DFT results

the Ba-Mg-La compound BaMg3La2 in No. 123 (-4.5% [110] uniaxial strain, lateral dimensions fixed) was studied in PBEsol, where its lowest zone-centre optic mode frequency (negative when imaginary) equals 59.41 cm⁻¹.
the Ta-Cu compound TaCu3 in No. 221 (same cell size and shape as TaCo3) was studied in r2SCAN, where its lowest zone-centre optic mode frequency (negative when imaginary) equals 145.5 cm⁻¹.
HgGe2Sn2Te5 in No. 44 was studied in r2SCAN, where its lowest zone-centre optic mode frequency (negative when imaginary) equals -85.57 cm⁻¹.
InSnSb2 (indium tin antimonide) in No. 65 was studied in HSE06, where its lowest zone-centre optic mode frequency (negative when imaginary) equals -123.9 cm⁻¹.
Within LDA, CaAgZnSi2 (calcium silver zinc silicide) in No. 119 ((001) in-plane biaxial strain of -1.5%) is found to have a lowest zone-centre optic mode frequency (negative when imaginary) of 91.63 cm⁻¹.
Within HSE06, InGaAsBi in No. 156 is found to have a lowest zone-centre optic mode frequency (negative when imaginary) of 35.45 cm⁻¹.
TaRhCoZn in I-4m2 (at 20 GPa) was studied in r2SCAN, where its lowest zone-centre optic mode frequency (negative when imaginary) equals 169.5 cm⁻¹.
Within HSE06, tetragonal perovskite potassium niobium oxide is found to have a lowest zone-centre optic mode frequency (negative when imaginary) of -124.9 cm⁻¹.
the Ir-Au compound Ir3Au in No. 166 (biaxially strained by +2% in the (0001) plane, cell otherwise fixed) was studied in r2SCAN, where its lowest zone-centre optic mode frequency (negative when imaginary) equals 55.79 cm⁻¹.
HgZn3Te4 in Amm2 was studied in LDA, where its lowest zone-centre optic mode frequency (negative when imaginary) equals 21.51 cm⁻¹.
YGaAl2N4 (yttrium gallium aluminum nitride) in No. 25 ([010] axis strained uniaxially by +1.2%) was studied in r2SCAN, where its lowest zone-centre optic mode frequency (negative when imaginary) equals 134.1 cm⁻¹, its mean high-frequency relative permittivity equals 5.417 and its directionally averaged long-wavelength refractive index equals 2.327.
Within SevenNet-l3i5+D3(BJ) (machine-learned potential), In2CF2 in R-3m is found to have a lowest zone-centre optic mode frequency (negative when imaginary) of 84.90 cm⁻¹.
Within PET-OMat-S (machine-learned potential), MoCo2 in Immm (+3% biaxial strain in the (001) plane) is found to have a lowest zone-centre optic mode frequency (negative when imaginary) of 110.5 cm⁻¹.
Within r2SCAN, AgSbF6 in R-3 (at 6 GPa) is found to have a lowest zone-centre optic mode frequency (negative when imaginary) of 77.50 cm⁻¹, a mean high-frequency relative permittivity of 2.483 and a directionally averaged long-wavelength refractive index of 1.576.
the Au-In-Ga compound AuIn2Ga in No. 160 was studied in PET-OMAD-S (machine-learned potential), where its lowest zone-centre optic mode frequency (negative when imaginary) equals 74.63 cm⁻¹.
Within PBEsol, MoTaCN in No. 25 is found to have a lowest zone-centre optic mode frequency (negative when imaginary) of 197.3 cm⁻¹.